Calculated properties

| formula | symmetry | method | result |
|---|---|---|---|
| Ga3P4 | P3 | r²SCAN+rVV10 | volume of the unit cell (Z = 6) 831.2 Å³ |
| LiIn3O2 | R-3m | DFT (PBEsol) | volume of the unit cell (hexagonal axes, 18 atoms) 347.5 Å³ |
| Ga3AlN4 | P3m1 | PET-OMat-S (machine-learned potential) | volume of the unit cell 91.77 Å³; number of formula units Z 1; volume per atom 11.47 Å³ |
| Nb5VSn2 | P-4m2 | AM05 | volume of the unit cell 142.2 Å³; number of formula units Z 1 |
| iridium monoboride (IrB) | P63/mmc | MS-PBEl | volume of the unit cell (Z = 2) 41.32 Å³ |
| CaAu4In2 | I4/mmm | DFT (PBEsol) | volume of the unit cell (Z = 2) 282.9 Å³ |
| Ca2MgO3 | P-3m1 | BEEF-vdW | volume of the unit cell 76.45 Å³; number of formula units Z 1 |
| Ga3AlSb4 | P-4m2 | r²SCAN+D3(BJ) | volume of the unit cell 228.9 Å³; number of atoms in the cell 8 |
| ordered CdSnAs0.5Sb1.5 | C2 | SG4 | volume of the unit cell 519.9 Å³; number of atoms in the cell 16; volume per atom 32.49 Å³ |
| Tl4GeBr6 | P4/mnc | r²SCAN+rVV10 | volume of the unit cell (Z = 2) 684.6 Å³ |
| CsYIn2Br6 | R3 | DFT (PBEsol) | volume of the unit cell (hexagonal axes) 1182 Å³; number of formula units Z 3 |
| BaMg2LaMn | P4/mmm | SevenNet-l3i5 (machine-learned potential) | volume of the unit cell (5 atoms) 150.3 Å³ |
| Sc10Bi5Sb3Te2 | Amm2 | DFT (r2SCAN) | volume of the unit cell (40 atoms) 1054 Å³; volume per atom 26.36 Å³ |
| hexagonal InGaO3 | P63/mmc | revPBE+D3 | volume of the unit cell (Z = 2) 118.0 Å³; volume per atom 11.80 Å³ |
| InAl5As3Bi3 | P3m1 | MS1 | volume of the unit cell (Z = 1) 342.5 Å³ |
| Be4WO7 | F-43m | DFT (r2SCAN) | volume of the unit cell 437.3 Å³; number of atoms in the cell 48 |